## CoErC2 (space group Amm2, No. 38)
r2SCAN meta-GGA results
remark: 4f moments left out
total magnetic moment: 0.00 μB per formula unit

## Mn3Pb9O16 (space group P-4n2, No. 118)
r2SCAN meta-GGA results
total spin moment: 0.00 μB per formula unit

## D019 PtCo3
r2SCAN meta-GGA results
total magnetic moment: 6.03 μB per formula unit

## NiMnPI (space group P3m1, No. 156)
DFT (PBE) results
remark: another spin order may be lower
magnetic moment: 3.04 μB per formula unit

## Ni2CoPt6Cd3 (space group C2/m, No. 12)
HSE06 hybrid DFT results
remark: another spin order may be lower
magnetic moment per formula unit: 5.37 μB

## Bi2EuS4 (space group Pnma, No. 62)
PBE+U results
magnetic moment: 7.0 μB per formula unit

## ZnHg2S3 (space group Cmc2_1, No. 36)
HSEsol results
magnetic moment per formula unit: 0.00 μB

## PtRh5Zr2B (space group I4mm, No. 107)
r2SCAN meta-GGA results
magnetic moment per formula unit: 0.00 μB

## RhPtO2 (space group R-3m, No. 166)
DFT (PBEsol) results
magnetic moment: 0.00 μB per formula unit

## CdK2SiS4 (space group C2, No. 5)
r²SCAN+rVV10 results
magnetic moment per formula unit: 0.00 μB

## RhFe4La2B4 (space group Fmmm, No. 69)
PBEsol+SOC results
remark: another spin order may be lower
magnetic moment per formula unit: 2.63 μB

## Th2CeO4S2 (space group I4/mmm, No. 139)
r2SCAN meta-GGA results
net moment: 0.00 μB/formula unit

## TiNb2HfO8 (space group Cmm2, No. 35)
DFT (PBEsol) results
remark: another spin order may be lower
net magnetic moment: 1.61 μB per formula unit

## Ga4Fe2Li (space group I4/mmm, No. 139)
DFT (PBE) results
total magnetic moment: 0.00 μB/formula unit

## Hg9Na2Rb3 (space group Immm, No. 71)
r2SCAN meta-GGA results
net magnetic moment: 0.00 μB per formula unit

## PdCo2Ti (space group P4mm, No. 99)
DFT (PBE) results
remark: another spin order may be lower
net moment: 3.50 μB/formula unit

## IrBa3O6 (space group C2/m, No. 12)
HSE06 hybrid DFT results
remark: other calculations of this phase find no net moment
net magnetisation: 3.0 μB per formula unit

## WLi3O3N (space group P6_3mc, No. 186)
r2SCAN meta-GGA results
total magnetic moment: 0.00 μB per formula unit

## Ni5Al2Ge (space group Cmmm)
r2SCAN meta-GGA results
magnetic moment: 0.00 μB/formula unit

## LiHCl2 (space group P-42_1m, No. 113)
r²SCAN+rVV10 results
magnetic moment per formula unit: 0.00 μB

## MnIr3 (space group Pm-3m)
r2SCAN meta-GGA results
remark: other calculations of this phase find no net moment
magnetic moment: 2.36 μB/formula unit

## CrCo3I8 (space group C2/m, No. 12)
r²SCAN+U+rVV10 results
net magnetic moment: 0.00 μB/formula unit

## Fe2YSiC (space group Cmcm, No. 63)
DFT (PBE) results
magnetic moment per formula unit: 0.00 μB

## O′3-Ni2Na3SbO6
DFT (PBE) results
magnetic moment: 0.00 μB/formula unit

## CdSrF4 (space group I4_1/a, No. 88)
r2SCAN meta-GGA results
net magnetic moment: 0.00 μB/formula unit

## Cu3NaF6 (space group Cmmm, No. 65)
r²SCAN+U results
total magnetic moment: 2.0 μB/formula unit

## WFe7 (space group Im-3m, No. 229)
DFT (PBEsol) results
remark: another spin order may be lower
total magnetic moment: 13.76 μB/formula unit

## CsRbAl6Ge2Sb4 (space group Pm)
HSE06 hybrid DFT results
total spin moment per formula unit: 0.00 μB

## NbNaN2 (space group P2_1/c, No. 14)
r2SCAN meta-GGA results
net moment per formula unit: 0.00 μB

## PtRh5Fe4 (space group P4/mmm, No. 123)
r2SCAN meta-GGA results
net moment: 19.16 μB/formula unit

## Zn2CoY3 (space group P4/mmm, No. 123)
r2SCAN meta-GGA results
remark: another spin order may be lower
total spin moment per formula unit: 0.56 μB

## InCsF4 (space group Amm2, No. 38)
DFT (PBEsol) results
net moment: 0.00 μB/formula unit